Computed values

HSE gives C6H12Cl4N2O2Sn in P-1 a calculated bandgap energy of 5.16 eV.
r2SCAN shifted to the HSE06 gap gives SnCdCuO4 in Imma a calculated absorption onset relative to the band gap of 0.60 eV, an optical absorption edge at 10 μm⁻¹ (direct transitions only) of 3.35 eV, a direct-transition absorption coefficient α(589 nm) of 0.00 per μm and an ideal solar conversion efficiency of a 0.5 micron thick PV cell without phonon-assisted absorption of 4.1 %.
r²SCAN predicts that CoZr4N2 in Cmcm has a resistivity–mean free path product along the worst axis of 70.8 ×10⁻¹⁶ Ω m².
r2SCAN+U gives Ce2SCl4 in C2/c a distance to the convex hull of 5 meV per atom and a crystallographic density D_x of 4.15 g/cm3.
r2SCAN with spin–orbit coupling gives famatinite Cu3SbS4 in I-42m (remark: The undoped crystal's own electrons and holes change the coefficient by 10 μV/K or more up to 10²¹ per cm³ at 300 K, up to 10²¹ at 600 K and up to 10²¹ at 900 K, and the second set's often at heavier doping and lower temperature too. Those values hang on the overlap, and on giving electrons and holes the same relaxation time. r2SCAN can close a real gap. HSE06 gives these bands a gap of 0.43 eV) an intrinsic σ/τ along the a axis at 300 K of 21 ×10¹⁸ per Ω m s, an intrinsic σ/τ along the a axis at 600 K of 27 ×10¹⁸ per Ω m s, an intrinsic σ/τ along the a axis at 900 K of 35 ×10¹⁸ per Ω m s, an undoped conductivity σ along lattice vector c divided by scattering time τ at 300 K of 15 ×10¹⁸ per Ω m s, an undoped conductivity σ along lattice vector c divided by scattering time τ at 600 K of 17 ×10¹⁸ per Ω m s and an undoped conductivity σ along lattice vector c divided by scattering time τ at 900 K of 21 ×10¹⁸ per Ω m s.
r²SCAN gives IrCoFe6 in Cmmm a 3d orbital population per Fe atom (occupied states) of 6.7, a centre of gravity of the occupied Fe 3d states with respect to the Fermi energy of -2.70 eV, a 3d orbital population per Co atom (occupied states) of 7.8, a centre of gravity of the occupied Co 3d states with respect to the Fermi energy of -2.65 eV, a 5d orbital population per Ir atom (occupied states) of 8.1 and a centre of gravity of the occupied Ir 5d states with respect to the Fermi energy of -3.47 eV.
r2SCAN+rVV10 with HSE06 band edges predicts that substitutional Sn on the As site (Sn_As) in Sr3Si2As4 in C2/c (8f (0.25, 0.2, 0.28)) has an emission FWHM at 300 K for hole capture in charge state -1 of 0.25 eV.
r²SCAN predicts that CrCo2B4 in Immm has a magnetic moment of 0.00 Bohr magnetons per atom.
r²SCAN gives Ca3MgAl8 in R3m a N_3d(E_F) of Ca in states/(eV·Ca atom) of 0.40 and a N_3p(E_F) of Al in states/(eV·Al atom) of 0.34.
r2SCAN+rVV10 gives Ag2ZnI4 in I-42m a mean atomic volume of 35.2 A^3/atom.
r²SCAN predicts that NiVSi in P2_1/m has a N_3d(E_F) of V in states/(eV·V atom) of 1.02, a N_3d(E_F) of Ni in states/(eV·Ni atom) of 0.39 and a N_3p(E_F) of Si in states/(eV·Si atom) of 0.11.
r²SCAN gives MnZnGa4O8 in F-43m (-1% biaxial strain in the (111) plane) a magnetic moment of 0.36 Bohr magnetons per atom.
r2SCAN shifted to the HSE06 gap gives LuZn3N3 in P63/mmc a calculated absorption onset relative to the band gap of 0.02 eV, an optical absorption edge at 10 μm⁻¹ (direct transitions only) of 3.19 eV, a direct-transition absorption coefficient α(589 nm) of 3.3 per μm and an ideal solar conversion efficiency of a 0.5 micron thick PV cell without phonon-assisted absorption of 27.1 %.
HSE gives InRhHf4 in P4/mmm a mean atomic volume of 20.5 A^3/atom.
r²SCAN predicts that WRh2Ba3O9 in P6_3/mmc has a K/μ of 2.30, a P-wave velocity V_P of 5.44 km s⁻¹, a speed of sound (transverse waves) of 2.85 km s⁻¹, a v_m of 3.19 km s⁻¹, a Debye temperature (Θ_D) of 398 K and a κ_min of 1.1 W/mK.
r²SCAN gives Al2Zn3Se6 in R3 (for T = 300 K) a lattice thermal conductivity κ_L of 6.6 W/mK, a lattice thermal conductivity without isotope scattering of 6.8 W/mK, a lattice thermal conductivity at a grain size of 100 nm of 2.9 W/mK, a lattice thermal diffusivity (D_lat) of 4.1 mm²/s, a C_V/V of 1.60 MJ/(m³ K) and a heat-capacity-weighted anharmonic linewidth (% of frequency) of 1.3.
r2SCAN+D3(BJ) predicts that a free-standing 2D crystal of kermesite (Sb2OS2) (layer count 1) has a cleavage energy of 0.40 J m-2.
r²SCAN predicts that AlGa2Ti9 in P4/mmm has an average net Bader charge per Ti atom of 0.53 e, an average net Bader charge per Ga atom of -1.69 e and an average net Bader charge per Al atom of -1.36 e.
HSE gives leonardsenite (MgAlF5·2H2O) a calculated bandgap energy of 8.23 eV.
SCAN gives vacancy-ordered double perovskite Cs2TeI6 a ΔE_f of -0.94 eV/atom.
r²SCAN gives Sm3SbO7 in Cmcm a ΔE_f of -3.17 eV/atom.
HSE predicts that GeV2O6 in P-1 has a maximum absolute local magnetic moment on V (atomic-sphere integration) of 0.79 μB.
r²SCAN gives Rh2Ni3 in R-3m a net magnetization of 0.74 T and a degree of spin polarisation at the Fermi energy of -60 %.
r2SCAN+U predicts that InCoLiF6 in P4_2nm has a magnetic moment of 0.00 Bohr magnetons per atom.